Calculated properties

compound; symmetry; method; average linear thermal expansion coefficient at 300 K (machine-learning potential) [×10⁻⁶ K⁻¹]; mean linear thermal expansion coefficient from 300 to 1000 K predicted by a machine-learning potential [×10⁻⁶ K⁻¹]; average Grüneisen parameter at 300 K from a machine-learning potential; thermal pressure coefficient αK_T at 300 K (MLIP) [MPa/K]; α_a(300 K) from a machine-learned interatomic potential [×10⁻⁶ K⁻¹]; coefficient of thermal expansion in the b direction at 300 K calculated with a machine learning interatomic potential [×10⁻⁶ K⁻¹]
CuGa2AsS2; No. 119; a learned potential, quasi-harmonic to first order, on a structure that the potential relaxed and DFT didn't; 7.5; 8.3; 0.96; 1.81; 7.2; 7.2